According to RPBE, the (110) surface of MnFe2B in Pnma has a N adsorption energy (RPBE) of -1.20 eV.

At the RPBE level, the (001) surface of La5SiTe4 in I4/m shows a N adsorption energy (RPBE) of -1.09 eV.

According to RPBE, Ti4C3O in R-3m (remark: −0.78 eV on another face) has a N adsorption energy (RPBE) of -0.34 eV.